Computed values

| compound | space group | system | functional | remark | result |
|---|---|---|---|---|---|
| B3NiTi3 | Cmcm | - | r²SCAN | - | atomic volume 10.5 Å³/atom |
| lithium hexahydroxoplatinate(IV) | C2 | - | r²SCAN+rVV10 | - | heat of formation -1.25 eV/atom |
| NiAs-type PtSn | P63/mmc | - | PBEsol | without LO-TO splitting | highest Γ-point phonon frequency 190 cm-1 |
| SiSn | P63mc | +1.5% biaxial strain in the (0001) plane | PET-OMAD-S (machine-learned potential) | - | atomic volume 27.5 Å³/atom |